First-principles data

AlAuTi (I4mm, No. 107)
functional: EAM (force field)
remark: doubtful: it relaxed to a cell whose proportions differ from the given one's by over 8%
volume of the unit cell: 106.0 Å³
number of formula units Z: 2